First-principles data

With PET-OMat-S+D3(BJ) (machine-learned potential), we obtain for orthorhombic Ba1 Pb2 in Pnma a unit cell volume (24 atoms) of 874.3 Å³. With hybrid DFT (HSE06), we obtain for Cs2MoOF5 in I4mm a unit-cell volume (Z = 2) of 401.5 Å³. Calculations on monoclinic Cu3 In1 O6 Y2 in C2/m with PET-MAD-S 1.6+D3(BJ) (machine-learned potential) yield a unit-cell volume (Z = 2) of 350.4 Å³. Calculations on tetragonal Ba1 In1 Zn3 in I4mm with DFT (PBEsol) yield a cell volume V (Z = 2) of 230.1 Å³.